Simulation summary

BaYSe2F (P4/mmm) by DFT-r2SCAN => lowest Γ-point phonon frequency excluding acoustic modes (imaginary reported as negative) 47.16 cm^-1, mean high-frequency relative permittivity 5.027, isotropically averaged refractive index n(λ → ∞) 2.242, birefringence n∥ − n⊥ relative to the optic axis -0.317